{"formula": "In3GaO6", "sg": "R-3", "xc": "r2SCAN+rVV10", "theoretical Kane energy at the minimum direct band gap [eV]": 0.00}